{"compound": "CsInCdBr6", "space_group": "P312", "method": "DFT (PBEsol)", "lowest optical phonon at the zone centre (negative if imaginary) [cm⁻¹]": 32.47, "mean electronic relative permittivity": 3.234, "long-wavelength refractive index (mean over directions)": 1.798}
{"compound": "Co3PtNi2", "space_group": "No. 10", "system": "+1.5% uniaxial deformation along [010]", "method": "PET-OMat-S (machine-learned potential)", "energy relative to the unstrained cell [meV/atom]": 2.343, "uniaxial stress, positive in tension [GPa]": 4.079}